Formula	Symmetry	Functional	Result
L12 PtNi3	Pm-3m	HSEsol	total magnetic moment per formula unit 2.84 μB
LiCaB3As	No. 139	r2SCAN+rVV10	net magnetic moment 0.00 μB per formula unit